Crystal & Space group & System & experimental value & Theory & Remark & Electronic heat capacity coefficient γ [mJ/(mol K²)] \\
\hline
NiAlNa₂O₄ & P2/m & - & - & PBEsol+DMFT & not the ground state & 43.024 \\
MgRhCu2 & I-4m2 & - & - & PBEsol+DMFT & - & 4.140 \\
InVTiC & P6̄m2 & - & - & PBEsol+DMFT & - & 8.068 \\
Pt4NiHg & P4/mmm & - & - & PBEsol+DMFT & - & 28.272 \\
Ti₂Se & P6₃/mmc & on the lattice of Zr2Se & - & PBEsol+DMFT & - & 8.253 \\
Co & P6/mmm & (0001) surface, 11.2 Å film & - & PBEsol+DMFT & - & 20.66 \\
GaNb₂TiC₃ & R3m & - & - & PBEsol+DMFT & - & 17.136 \\
W3MoN4 & Pmn21 & - & - & PBEsol+DMFT & - & 9.264 \\
Ti₂PSe₂ & - & free-standing 2D crystal, two layers, parallel, Se over Ti & - & PBEsol+DMFT & - & 5.260 \\
In₃PdRu₂Sc₃(101̄0) & P6̄2m & 19.8 Å film & - & PBEsol+DMFT & - & 16.056 \\
AlRu₃Ti₂(110) & P4/mmm & 8.6 Å film & - & PBEsol+DMFT & - & 11.346 \\
V₂Zr₂B₃ & C2/m & -1% biaxial strain in the (010) plane & - & PBEsol+DMFT & - & 10.626 \\
Ir₂FeCr₅N₂ & I4/mmm & - & - & PBEsol+DMFT & - & 67.76 \\
Pt₃Nb & Pm3̄m & on the lattice of NbIr3 & - & PBEsol+DMFT & - & 16.104 \\
hexagonal close-packed Ru & - & +3% uniaxial strain along [11-20] & unstrained Ru (A3, P63/mmc): Sommerfeld coefficient 2.8 mJ/(mol K²) & PBEsol+DMFT & - & 2.232 \\
VO2 & I4/m & - & - & PBEsol+DMFT & - & 37.14 \\